Computed values

Compound, Space group, Method, Remark, Result
tetragonal Al₃AsSb₂, I4̄m2, MACE-MPA-0+D3(BJ) (machine-learned potential), -, cell volume V 319.4 Å³; number of formula units Z 2; volume per atom 26.62 Å³
B20 CoSi, -, MACE-MPA-0+D3(BJ) (machine-learned potential), -, cell volume V (8 atoms) 83.43 Å³
rhombohedral CrH₆La, R3̄m, DFT-r2SCAN, -, cell volume V (hexagonal axes) 230.2 Å³; number of formula units Z 3; volume per atom 9.594 Å³
trigonal HfS₄Sn, P3̄m1, DFT (LDA), -, cell volume V (Z = 1) 127.3 Å³; volume per atom 21.22 Å³
Ca3AlSb3, Pnma, r2SCAN+rVV10, -, cell volume V 820.1 Å³; number of formula units Z 4
monoclinic GeHfO₆Pb, P2, DFT-PBE, -, cell volume V 199.3 Å³; number of formula units Z 1
rhombohedral CoH₆Y, R3̄m, DFT-HSE06, -, cell volume V (hexagonal axes) 175.4 Å³; number of formula units Z 3
rhombohedral CaHgO₂, R3̄m, HSEsol, -, cell volume V (hexagonal axes) 202.0 Å³; number of formula units Z 3
monoclinic BaHfNa₂SSe₃, Cm, DFT-PBEsol, -, cell volume V 424.7 Å³; number of atoms in the cell 16
B2 LaMg, Pm3̄m, DFT-r2SCAN, -, cell volume V 63.04 Å³; number of formula units Z 1
orthorhombic HfO₆PbSr₂, Pmm2, DFT-PBEsol, -, cell volume V (10 atoms) 144.9 Å³; volume per atom 14.49 Å³
tetragonal Au₈CuMg, P4/m, DFT-r2SCAN, -, cell volume V (Z = 1) 169.2 Å³
cubic Al₄Cu₇Ni₅, P4̄3m, PET-OMat-S (machine-learned potential), -, cell volume V (Z = 1) 189.7 Å³; volume per atom 11.86 Å³
rhombohedral Co₂MnZn₄, R3̄m, DFT-HSE06, doubtful, "cell volume V (hexagonal axes, Z = 3) 296.0 Å³"
Ti2CSb, P63/mmc, DFT (LDA), -, cell volume V 113.8 Å³; number of formula units Z 2
monoclinic Mo₂N₄WZr, P2/m, DFT-r2SCAN, -, cell volume V 84.20 Å³; number of atoms in the cell 8
Rb5Co2F12, P4/m, r2SCAN+U, -, cell volume V (Z = 1) 341.2 Å³
rhombohedral GaInN₂, R3̄m, DFT-PBE, -, cell volume V (hexagonal axes) 136.4 Å³; number of formula units Z 3
L21 Ni₂SnTi, -, PET-OMAD-S (machine-learned potential), -, cell volume V (16 atoms) 220.2 Å³
monoclinic GeK₂Se₄, P2₁/c, r2SCAN+rVV10, -, cell volume V (28 atoms) 831.6 Å³
monoclinic CaI₃PZn₂, Pm, DFT (LDA), -, cell volume V (7 atoms) 213.1 Å³; volume per atom 30.44 Å³
FeSi-type RuSi, -, DFT-PBE, -, cell volume V (8 atoms) 106.2 Å³
monoclinic Ga₂S₂Se, Cc, DFT-PBEsol, -, cell volume V (20 atoms) 451.9 Å³; volume per atom 22.60 Å³
rhombohedral CaRhSb₂, R3m, DFT-r2SCAN, -, "cell volume V (hexagonal axes, 12 atoms) 296.4 Å³; volume per atom 24.70 Å³"